formula  symmetry  case  functional  result
LiZnPO4  Pna21  at T = 300 K  r2SCAN  κL,a 6.3 W/mK; lattice thermal conductivity along [010] 8.1 W/mK; κL,c 7.5 W/mK
CrV2MoO6  R3  at 300 K  r²SCAN+U  lattice thermal conductivity 19 W/mK; κ_lat without phonon-isotope scattering 19 W/mK; phonon thermal conductivity for a grain size of 100 nm 10 W/mK; lattice thermal diffusivity 6.5 mm²/s; isochoric heat capacity per unit volume 2.95 MJ/(m³ K); anharmonic phonon line width in % of frequency (heat-capacity-weighted average) 0.89
Zn2CoTeO6  C2/c  at T = 600 K  r²SCAN+U  κL,a 3.9 W/mK; lattice thermal conductivity along [010] 5.5 W/mK; κL,c 6.3 W/mK
scheelite LiLuF4  -  at T = 600 K  r2SCAN  lattice thermal conductivity 2.7 W/mK; κ_lat without phonon-isotope scattering 2.7 W/mK; phonon thermal conductivity for a grain size of 100 nm 2.2 W/mK; lattice thermal diffusivity 0.79 mm²/s; isochoric heat capacity per unit volume 3.45 MJ/(m³ K); anharmonic phonon line width in % of frequency (heat-capacity-weighted average) 5.5